DFT results

- Pt7Ge in Fm-3m: r2SCAN meta-GGA states at the Fermi level per eV per atom of its element (Pt 5d) 1.23, states at the Fermi level per eV per atom of its element (Ge 4s) 0.070, states at the Fermi level per eV per atom of its element (Ge 4p) 0.053
- TiNbNi in Ima2: r2SCAN meta-GGA states at the Fermi level per eV per atom of its element (Ti 3d) 1.17, states at the Fermi level per eV per atom of its element (Nb 4d) 1.00, states at the Fermi level per eV per atom of its element (Ni 3d) 0.34
- SrAu6Ge2 in C2/m: r2SCAN meta-GGA states at the Fermi level per eV per atom of its element (Sr 4d) 0.30, states at the Fermi level per eV per atom of its element (Au 5d) 0.081, states at the Fermi level per eV per atom of its element (Ge 4s) 0.064, states at the Fermi level per eV per atom of its element (Ge 4p) 0.44
- La6AuTe2 in P-62m: r2SCAN+rVV10 states at the Fermi level per eV per atom of its element (La 5d) 0.94, states at the Fermi level per eV per atom of its element (La 4f) 0.10, states at the Fermi level per eV per atom of its element (Au 5d) 0.080, states at the Fermi level per eV per atom of its element (Te 5s) 0.013, states at the Fermi level per eV per atom of its element (Te 5p) 0.068